At the MACE-MPA-0 (machine-learned potential) level, Sn3PbGe4Si4 (space group Cm) shows a unit cell volume of 630.7 Å³ and a number of atoms in the cell of 24. According to hybrid DFT (HSE06), VIrGe (space group F-43m) has a unit cell volume (12 atoms) of 192.7 Å³. According to DFT (r2SCAN), MnCo2As (space group #63) has a unit cell volume (Z = 4) of 211.5 Å³. According to HSEsol, KAuSe2 (space group #127) has a unit cell volume of 217.4 Å³ and a number of formula units Z of 2. According to HSEsol, PtAu2Zn (space group I-4m2) has a unit cell volume (8 atoms) of 124.5 Å³. According to DFT (PBE), La2NiAl8 (space group #123) has a unit cell volume (11 atoms) of 219.7 Å³ and a volume per atom of 19.98 Å³. According to DFT (r2SCAN), lutetium pyrosilicate (space group #12) has a unit cell volume of 277.5 Å³ and a number of atoms in the cell of 22. At the rigid-ion Morse (force field) level, Ba3Sr2CaO6 (space group #189) shows a unit cell volume (12 atoms) of 218.8 Å³ and a volume per atom of 18.24 Å³. According to DFT (r2SCAN), Ti2FeGa (space group #123) has a unit cell volume of 58.52 Å³ and a number of atoms in the cell of 4. According to PBE+D3(BJ), Hf3VS8 (space group P2/m) has a unit cell volume of 244.6 Å³ and a number of atoms in the cell of 12. According to DFT (PBEsol), Rb2MoOCl5 (space group #107) has a unit cell volume of 477.9 Å³, a number of formula units Z of 2 and a volume per atom of 26.55 Å³. At the DFT (PBEsol) level, LaOsSi3 (space group I4mm) shows a unit cell volume (10 atoms) of 179.5 Å³.